First-principles data

When AgCuCs2Po2 in P-4m2, no. 115 is calculated with PBEsol0 (remark: doubtful: it includes the strain energy of another functional's geometry), the formation energy referenced to the P4/nmm phases of CsAgPo and CsCuPo is 15.40 meV per atom.